Simulation summary

orthorhombic Fe2PtNi5 [Cmmm] | CHGNet 0.3.0 (machine-learned potential) | cell volume V (Z = 2): 185.6 Å³
half-Heusler HfPtSn | r2SCAN+rVV10 | cell volume V (Z = 4): 252.4 Å³
tetragonal ordered In0.5Ga0.25Al0.25Sb [I-42m] | optB86b-vdW | cell volume V: 518.7 Å³ | number of atoms in the cell: 16
tetragonal CdSiSb2 [I-42d] | DFT-HSE06 | cell volume V (16 atoms): 484.0 Å³
monoclinic Na2TeBr4I2 [C2/m] | DFT-r2SCAN | cell volume V (18 atoms): 626.8 Å³ | volume per atom: 34.82 Å³
cubic perovskite CsHgF3 | r2SCAN+rVV10 | cell volume V (Z = 1): 94.55 Å³
Ba16OTe15 [Im-3m] | r2SCAN+rVV10 | cell volume V (Z = 2): 2674 Å³
cubic NaMgF3 [Pm-3m] | r2SCAN0 | cell volume V (Z = 1): 57.60 Å³
monoclinic Sn2BiSb3Te8 [Cm] | rev-vdW-DF2 | cell volume V (28 atoms): 923.8 Å³
monoclinic Sb3AsS3 [P21/m] | DFT-PBEsol | cell volume V: 354.5 Å³ | number of atoms in the cell: 14 | volume per atom: 25.32 Å³
GeTe2 [P21/c] | DFT (LDA) | cell volume V (12 atoms): 355.1 Å³
tetragonal ordered CdS0.5Te0.25Se0.25 [I-4] | DFT-PBEsol | cell volume V: 444.4 Å³ | number of atoms in the cell: 16
orthorhombic BaPtAs2 [Cmcm] | DFT-r2SCAN | cell volume V (16 atoms): 376.2 Å³
tetragonal Ni4PtAl3 [P4/mmm] | DFT-r2SCAN | cell volume V: 95.93 Å³ | number of atoms in the cell: 8
cubic Sc2RuAu [Fm-3m] | DFT-r2SCAN | cell volume V (Z = 4): 284.2 Å³
cubic Mg3PBr3 [Pm-3m] | DFT (LDA) | cell volume V: 153.9 Å³ | number of formula units Z: 1
monoclinic Zr3FeSi3 [C2/m] | DFT-r2SCAN | cell volume V (Z = 4): 467.3 Å³
triclinic BaCu(SeO4)2 [P-1] | r2SCAN+U | cell volume V: 165.6 Å³ | number of formula units Z: 1
monoclinic Ba2CuV2O8 [C2/m] | r2SCAN+U | cell volume V (26 atoms): 447.7 Å³ | volume per atom: 17.22 Å³
tetragonal spinel Mn3O4 | LAK | cell volume V: 322.3 Å³ | number of formula units Z: 4 | volume per atom: 11.51 Å³
monoclinic Sn2Cu5Te7 [C2] | PET-OMat-S (machine-learned potential) | cell volume V (Z = 2): 804.6 Å³
tetragonal Cu5Se3 [P42212] | r2SCAN+rVV10 | cell volume V (32 atoms): 531.2 Å³ | volume per atom: 16.60 Å³
SnAsTe [P-3m1] | r2SCAN+rVV10 | cell volume V (6 atoms): 162.2 Å³
tetragonal Sr3SnTi2O9 [P4/mmm] | rigid-ion Morse (force field) | cell volume V: 188.2 Å³ | number of formula units Z: 1
V2B3 [Cmcm] | MACE-MPA-0 (machine-learned potential) | cell volume V (20 atoms): 167.3 Å³ | volume per atom: 8.363 Å³
TiRe [Pm-3m] | vdW-DF3-opt2 | cell volume V (Z = 1): 29.76 Å³
beta-HgS | DFT-PBEsol | cell volume V (Z = 4): 204.2 Å³ | volume per atom: 25.53 Å³
InAl4As5 [I-4] | r2SCAN+rVV10 | cell volume V: 473.0 Å³ | number of formula units Z: 2
Cs2K2ZnAs2 [R-3m] | DFT-HSE06 | cell volume V (hexagonal axes, Z = 3): 878.7 Å³ | volume per atom: 41.84 Å³
monoclinic Sc2Ti2O7 [C2/m] | AM05 | cell volume V (Z = 2): 287.3 Å³
PtS [P42/mmc] | GFN1-xTB (tight binding) (remark: doubtful: it relaxed to a cell whose proportions differ from the given one's by over 8%) | cell volume V: 74.53 Å³ | number of atoms in the cell: 4
V2CSn MAX phase | SOGGA11 | cell volume V (Z = 2): 113.7 Å³